r²SCAN+SOC predicts that hexagonal NiAuS₂ [P6₃/mmc] has a μ_orb of Ni (spins ∥ c) of 0.039 μ_B, a μ_orb of S (spins ∥ c) of -0.004 μ_B, an orbital magnetic moment of nickel with spins along the a axis of 0.038 μ_B and an orbital magnetic moment of sulfur with spins along the a axis of 0.001 μ_B.

r²SCAN+SOC gives cubic perovskite potassium vanadium trifluoride an orbital magnetic moment of vanadium with spins along the a axis of -0.025 μ_B.